First-principles data

| crystal | space group | method | result |
|---|---|---|---|
| Co2SbAs5 | C2/m | DFT-PBE | energy above competing phases 35 meV/atom |
| monoclinic KCuVF$_{7}$ | C2/c | r2SCAN+U | energy above competing phases 13 meV/atom |
| tetragonal La$_{2}$InSn$_{2}$ | P4/mbm | DFT-r2SCAN | energy above competing phases 25 meV/atom; states at Fermi level 0.55 per eV per atom |
| SrTiO3 | R-3c | DFT-r2SCAN | energy above competing phases -47 meV/atom |
| hexagonal K$_{2}$HfS$_{3}$ | P6$_{3}$/mcm | r2SCAN+rVV10 | energy above competing phases 9 meV/atom |
| Cs4Au3I13 | Im-3 | r2SCAN+rVV10 | energy above competing phases 14 meV/atom |
| tetragonal ThGeS | I4/mmm | DFT-r2SCAN | energy above competing phases -99 meV/atom; states at Fermi level 0.21 per eV per atom |
| rhombohedral Li$_{2}$Ba$_{2}$TeO$_{6}$ | R$\bar{3}$m | DFT-HSE06 | energy above competing phases 2 meV/atom |
| hexagonal Be$_{3}$AlC$_{2}$ | P6$_{3}$/mmc | DFT-r2SCAN | energy above competing phases 31 meV/atom |
| rhombohedral InSbSe$_{2}$ | R3m | DFT-r2SCAN | energy above competing phases 193 meV/atom |
| rhombohedral SrHfZrSnO$_{6}$ | R3 | r2SCAN+rVV10 | energy above competing phases 112 meV/atom |
| RhIrAl2 | Fm-3m | DFT-r2SCAN | energy above competing phases -3 meV/atom; states at Fermi level 0.29 per eV per atom |
| ScNbOs2 | Fm-3m | DFT-r2SCAN | energy above competing phases -75 meV/atom; states at Fermi level 0.12 per eV per atom |
| cubic WF$_{3}$ | Pm$\bar{3}$m | r2SCAN+U | energy above competing phases 32 meV/atom |
| DyRh4In3 | I4/mmm | DFT-r2SCAN | energy above competing phases 14 meV/atom; states at Fermi level 0.25 per eV per atom |
| trigonal TiTeSe | P3m1 | DFT-r2SCAN | energy above competing phases -8 meV/atom; states at Fermi level 0.34 per eV per atom |